Simulation summary

formula, symmetry, system, theory, T_C (linear response) [K], observed
cubic perovskite CoO3Sr, No. 221, transition: Curie, "PBE linear response, Monte Carlo", 582, Curie temperature 280 K (perovskite)
MnCo2PdN (manganese cobalt palladium nitride), No. 123, transition: Curie, "r²SCAN linear response, Monte Carlo", 910, -
FeCo3NiAl3, R-3m, transition: Curie, "PBE linear response, Monte Carlo", 511, -
Fe3Co4Si (iron cobalt silicide), No. 229, transition: Curie, "PBE linear response, Monte Carlo", 1426, -
alpha-AsMn, No. 194, transition: Curie, "r²SCAN linear response, Monte Carlo", 713, Curie temperature 318 K (B8)
TiMnFe2Co4, I4/mmm, transition: Curie, "PBE linear response, Monte Carlo", 1272, -
Ac2MnFeO6, P-1, transition: Curie, "PBE+U linear response, Monte Carlo", 420, -
ThMnCuGe2 (thorium manganese copper germanide), No. 131, transition: Curie, "PBE linear response, Monte Carlo", 551, -